Simulation summary

Task: estimate the r2SCAN with spin–orbit coupling result for NiPd8Cu2 [C2/m].
Answer: orbital moments (spins along b, Cu) 0.002 μB

Q: What does HSE06 with spin–orbit coupling give for conduction-band electrons in Na3P3O6N3H3·H2O [C2]?
A: The Seebeck coefficient at 300 K (doping 1e+18 per cm³) is -410 μV/K, the Seebeck coefficient at 300 K (doping 1e+19 per cm³) is -219 μV/K and the Seebeck coefficient at 300 K (doping 1e+20 per cm³) is -71 μV/K.

Task: estimate the DFT (r2SCAN) result for CaMg2Zn2Ga2 [R-3m].
Answer: field gradient Vzz (Ca) -0.25 ×10²¹ V/m², field gradient's asymmetry (Ca) 0.00, quadrupole coupling size (Ca) 0.244 MHz, highest NQR line (Ca) 0.052 MHz, field gradient Vzz (Mg) 0.08 ×10²¹ V/m² and field gradient's asymmetry (Mg) 0.00

Task: estimate the optB88-vdW result for Re5Si [Cmmm].
Answer: volume 14.7 Å³/atom

Task: estimate the HSE06 with spin–orbit coupling result for BiMgSr2P [Cmc21].
Answer: undoped conductivity over relaxation time (a, 600 K) 0.00054 ×10¹⁸ per Ω m s, undoped conductivity over relaxation time (a, 900 K) 0.021 ×10¹⁸ per Ω m s, undoped conductivity over relaxation time (b, 600 K) 0.00015 ×10¹⁸ per Ω m s, undoped conductivity over relaxation time (b, 900 K) 0.0062 ×10¹⁸ per Ω m s, undoped conductivity over relaxation time (c, 600 K) 0.00015 ×10¹⁸ per Ω m s and undoped conductivity over relaxation time (c, 900 K) 0.0063 ×10¹⁸ per Ω m s

Task: estimate the hybrid DFT (HSE06) result for lead diselenide [Pnnm].
Answer: computed band gap 0.70 eV

Q: What does r2SCAN+rVV10 give for the 119Sn Mössbauer spectrum of K2SrSnTe4 [I-42m]?
A: The isomer shift against CaSnO3 or SnO2 (Sn) is 1.78 mm/s, the quadrupole splitting (Sn) is 0.02 mm/s, the field gradient Vzz (Sn) is -0.20 ×10²¹ V/m² and the field gradient's asymmetry (Sn) is 0.00.

Task: estimate the DFT (r2SCAN) result for Pt3Rh2Ni3 [Immm].
Answer: site moments (Rh) 0.90 μB

Task: estimate the DFT (r2SCAN) result for Ni3TaSe4 [P-43m].
Answer: plasma frequency 1.32 eV, rms Fermi velocity 2.21 ×10⁵ m/s, resistivity times mean free path 67.0 ×10⁻¹⁶ Ω m² and spin polarisation of current -100 %

Task: estimate the DFT (r2SCAN) result for the ZnCdCu4Ge2O8(001) surface [P2/c].
Answer: surface ionization energy 4.74 eV

Q: What does optB88-vdW give for Lu on the Au site in Au2Ti [I4/mmm] (1-in-18 replacement)?
A: The density of states within about 0.4 eV of the Fermi level is 0.803 states/eV per atom, the spin polarisation near the Fermi level is 29.18 %, the net spin moment of the cell is 6.616 μB and the largest spin moment on one atom is 0.962 μB.

Q: What does r2SCAN+rVV10 with HSE06 band edges give for an orthorhombic tin sesquisulfide (001)/trigonal calcium iodide (0001) heterostructure?
A: The valence offset (film less substrate) is 1.33 eV and the conduction offset (film less substrate) is -1.73 eV.